Calculated properties

| Compound | Theory | Remark | Refractive index at 1550 nm |
|---|---|---|---|
| GeAsSbSe glass (atomic ratio Ge:As:Sb:Se = 9:24:21:46) | r²SCAN with HSE06's shift | a learned potential made the glass | 3.307 |
| amorphous Sb23Ge6In6Te65 | r²SCAN with HSE06's shift | a learned potential made the glass | 4.800 |
| PSeS glass (atomic ratio P:Se:S = 13:24:63) | r²SCAN with HSE06's shift | a learned potential made the glass | 2.238 |
| AsSeS glass (atomic ratio As:Se:S = 8:9:83) | r²SCAN with HSE06's shift | a learned potential made the glass | 2.197 |